Calculated properties

At the r²SCAN level, Ti3NiAl2N (Fd-3m) shows a Bader partial charge averaged over Ti sites of 1.30 e, a Bader partial charge averaged over Ni sites of -3.29 e, a Bader partial charge averaged over Al sites of 0.66 e and a Bader partial charge averaged over N sites of -1.92 e.
According to r²SCAN, trigonal Ba₂Au₁₂Ga₇ (#147) has a Bader partial charge averaged over Ba sites of 1.35 e, a Bader partial charge averaged over Au sites of -0.57 e and a Bader partial charge averaged over Ga sites of 0.60 e.
According to r²SCAN, L12 PuPb₃ has a Bader partial charge averaged over Pu sites of 1.17 e and a Bader partial charge averaged over Pb sites of -0.39 e.
At the r²SCAN level, hexagonal Zr₅ZnAs₃ (#193) shows a Bader partial charge averaged over Zr sites of 1.19 e, a Bader partial charge averaged over Zn sites of -0.99 e and a Bader partial charge averaged over As sites of -1.66 e.
According to r²SCAN, orthorhombic Ba₂IrPdAl₄ (#38) has a Bader partial charge averaged over Ba sites of 1.18 e, a Bader partial charge averaged over Ir sites of -4.16 e, a Bader partial charge averaged over Pd sites of -2.88 e and a Bader partial charge averaged over Al sites of 1.17 e.
At the r²SCAN level, tetragonal CaY₃Mn₄Si₄ (#99) shows a Bader partial charge averaged over Ca sites of 1.32 e, a Bader partial charge averaged over Y sites of 1.51 e, a Bader partial charge averaged over Mn sites of 0.31 e and a Bader partial charge averaged over Si sites of -1.78 e.
At the r²SCAN level, K3BiO3 (I-43m) shows a Bader partial charge averaged over K sites of 0.82 e, a Bader partial charge averaged over Bi sites of 1.49 e and a Bader partial charge averaged over O sites of -1.32 e.
According to r²SCAN, tetragonal SrRhO₃ (#140) has a Bader partial charge averaged over Sr sites of 1.63 e, a Bader partial charge averaged over Rh sites of 1.62 e and a Bader partial charge averaged over O sites of -1.08 e.